First-principles data

Within DFT (r2SCAN), fluorite ThO2 is found to have an electron Frohlich coupling of 3.66, an electron polaron binding of 276 meV, a hole Frohlich coupling of 2.73, a hole polaron binding of 202 meV, a hole polaron mass of 2.3 m_e and a mean longitudinal polar phonon of 71 meV.
Within PET-OMAD-S (machine-learned potential), RuB (space group P-6m2) (+2% biaxial strain in the (10-10) plane, other dimensions held) (remark: without LO-TO splitting) is found to have a highest zone-center phonon of 526 cm⁻¹.
Within DFT (r2SCAN), HfNi4 (space group P4/mmm, no. 123) is found to have a nearest neighbours (Ni–Ni) of 2.45 Å and a nearest neighbours (Hf–Ni) of 2.59 Å.
ZrNiAl4 (space group Cmcm, no. 63) was studied in DFT (r2SCAN), where its interband ε2 (3 eV) equals 19 and its interband ε2 (5 eV) equals 11.
InGaBi2 (space group P-4m2, no. 115) was studied in r2SCAN+rVV10, where its theoretical band gap equals 0.00 eV.
BaNi2Si2 (space group Cmcm) was studied in DFT (r2SCAN), where its bulk modulus equals 69 GPa.
TiMnRhSi (space group F-43m, no. 216) (T/K = 600) was studied in DFT (r2SCAN), where its cubic forces at classical thermal displacements percent of harmonic equals 14, its four phonon percent of heat carrying phonons scattering equals 11 and its tunnelling percent of conductivity equals 1.
Ag13Au2 (space group P-1) was studied in DFT (r2SCAN), where its states at Fermi level with spin-orbit coupling equals 0.25 per eV per atom.
Rb2TiSe2S (space group P-1, no. 2) was studied in r2SCAN+rVV10, where its electron mass (at 3° from a) equals 4.9 m_e and its electron mass (at 6° from [01−1]) equals 45 m_e.
Ti2ZrNi4Sb4 (space group I-42m, no. 121) was studied in PET-OMat-S (machine-learned potential), where its shear modulus (Hill average) equals 53.01 GPa, its Young's modulus (Hill average) equals 136.3 GPa, its elastic constant C11 equals 182.7 GPa, its elastic constant C12 equals 74.67 GPa, its elastic constant C13 equals 68.79 GPa and its elastic constant C33 equals 164.7 GPa.
CdBi2S4 (space group R-3m, no. 166) was studied in TASK, where its theoretical smallest direct gap equals 2.028 eV.
Within DFT (r2SCAN), Ca3Cu2O4Cl2 (space group I4/mmm, no. 139) (T/K = 300) is found to have a frequency below which heat is carried in 100 nm grains (50%) of 121 cm-1 and a frequency below which heat is carried in 100 nm grains (90%) of 408 cm-1.
Cs4Na2BiSb (space group P-6m2, no. 187) was studied in r2SCAN+rVV10, where its mean Bader charge (Cs) equals 0.62 e, its mean Bader charge (Na) equals 0.75 e, its mean Bader charge (Bi) equals -1.96 e and its mean Bader charge (Sb) equals -2.00 e.
Within HSE06 + SOC, conduction electrons in SrInAlTe4 (space group P4/nbm, no. 125) is found to have a Seebeck coefficient at 300 K (doping 1e+18 per cm³) of -322 μV/K, a Seebeck coefficient at 300 K (doping 1e+19 per cm³) of -143 μV/K and a Seebeck coefficient at 300 K (doping 1e+20 per cm³) of -50 μV/K.
K on C's site in 4H-SiC (space group P63mc) (site 2b at 1/3 2/3 0.44) was studied in r2SCAN with HSE06 band edges (remark: further charges may be stable), where its zero phonon line (hole capture at charge +1) equals 1.57 eV, its relaxation energy (hole capture at charge +1) equals 0.21 eV, its mean phonon energy (hole capture at charge +1) equals 83 meV, its lower bound on the Huang Rhys factor (hole capture at charge +1) equals 2.5, its classical barrier to nonradiative capture (hole capture at charge +1) equals 2.21 eV and its emission peak if radiative (hole capture at charge +1) equals 1.36 eV.
CsKTl2F4 (space group P2/m, no. 10) was studied in DFT (r2SCAN), where its volume equals 22.4 Å³ per atom.
Within r2SCAN+rVV10 and r2SCAN, MgAl2Se4 (space group I-42m, no. 121) is found to have an electron Frohlich coupling of 0.547, an electron polaron binding of 24 meV, an electron polaron mass of 0.24 m_e, a hole Frohlich coupling of 1.41, a hole polaron binding of 61 meV and a hole polaron mass of 1.4 m_e.
Y2In2Se5S (space group Cm, no. 8) (under uniaxial strain of -4.5% in the [001] direction) was studied in r2SCAN+D3(BJ) (remark: without LO-TO splitting), where its highest zone-center phonon equals 297 cm⁻¹.
Free holes in alpha-Bi2Se3 was studied in HSE06 + SOC, where its Seebeck coefficient at 600 K (doping 1e+19 per cm³) equals 255 μV/K, its Seebeck coefficient at 600 K (doping 1e+20 per cm³) equals 208 μV/K and its Seebeck coefficient at 600 K (doping 1e+21 per cm³) equals 89 μV/K.
Within r2SCAN+rVV10, InGeSe (space group R-3m, no. 166) is found to have a band centre from the valence band top (filled shells, Ge 4p) of -3.31 eV, an electrons per atom (filled shells, Se 4p) of 4.5 and a band centre from the valence band top (filled shells, Se 4p) of -3.15 eV.
Within DFT (r2SCAN), silicon-vacancy-assisted migration of silicon-site arsenic in fluorite-type CoSi2 (space group Fm-3m, no. 225) is found to have a migration barrier (in all three dimensions) of 2.03 eV and a top of the highest hop in which the guest moves of 2.03 eV.
Within r2SCAN+rVV10, NpI3 (space group Cmcm, no. 63) is found to have a sizes of spin moments (with spin-orbit coupling, Np) of 3.73 μB.
Within DFT (r2SCAN), SrSbAsO6 (space group P312, no. 149) is found to have an elastic constant (C11) of 263 GPa, an elastic constant (C12) of 115 GPa, an elastic constant (C13) of 55.3 GPa, an elastic constant (C33) of 127 GPa, an elastic constant (C44) of 44.6 GPa and an elastic constant (C15) of 19.1 GPa.
Within r2SCAN+D3(BJ)-ATM, CdSnPAs (space group I2_12_12_1, no. 24) (biaxially strained by -2% in the (100) plane) is found to have an energy relative to the unstrained cell of 5.480 meV/atom and a mean in-plane stress, positive in tension of -1.683 GPa.
The silicon vacancy in BeZnSi2P4 (space group I-4, no. 82) (on the 2b lattice site at 0, 0, 0.5) was studied in r2SCAN with HSE06 band edges (remark: further charges may be stable), where its zero phonon line (electron capture at charge +1) equals 1.29 eV, its relaxation energy (electron capture at charge +1) equals 0.52 eV, its mean phonon energy (electron capture at charge +1) equals 25 meV, its lower bound on the Huang Rhys factor (electron capture at charge +1) equals 20.6, its classical barrier to nonradiative capture (electron capture at charge +1) equals 0.29 eV and its emission peak if radiative (electron capture at charge +1) equals 0.78 eV.
DyErAg2O4 (space group P-3m1, no. 164) was studied in hybrid DFT (HSE06) (remark: 4f levels left out), where its theoretical least direct gap equals 4.23 eV.
Within DFT (r2SCAN), a (31-1) slab of Fe2Zn5 (space group C2/m, no. 12) (remark: on (31−1), next to Fe and Zn) is found to have an energy of CH4's fragments side by side in r2SCAN of 0.64 eV.
Within SevenNet-0 (machine-learned potential), MgGeO3 (space group R-3, no. 148) (ordered R-3 structure with 62% unlike-atom pairs) is found to have a formation energy of -2.01 eV per atom. Experimentally, MgGeO3 (phase not stated) has a formation enthalpy of -1208.3 kJ/mol (298 K).
CsKPb2Cl6 (space group R3, no. 146) was studied in r2SCAN+rVV10, where its quadrupole coupling size (K) equals 1.22 MHz and its highest NQR line (K) equals 0.611 MHz.
Within DFT (r2SCAN), La2RuGe3 (space group Fmmm, no. 69) is found to have a mean Bader charge (La) of 1.53 e, a mean Bader charge (Ru) of -0.97 e and a mean Bader charge (Ge) of -0.69 e.
Within DFT (r2SCAN), MnCoIrSn (space group F-43m, no. 216) is found to have a mean Bader charge (Mn) of 0.79 e, a mean Bader charge (Co) of -0.03 e, a mean Bader charge (Ir) of -1.42 e and a mean Bader charge (Sn) of 0.65 e.
An yttrium interstitial in gamma-Y2Si2O7 was studied in r2SCAN with HSE06 band edges (remark: further charges may be stable), where its zero phonon line (hole capture at charge +2) equals 4.03 eV, its relaxation energy (hole capture at charge +2) equals 1.31 eV, its mean phonon energy (hole capture at charge +2) equals 57 meV, its classical barrier to nonradiative capture (hole capture at charge +2) equals 1.40 eV, its emission peak if radiative (hole capture at charge +2) equals 2.72 eV and its emission width at 300 K (hole capture at charge +2) equals 0.72 eV.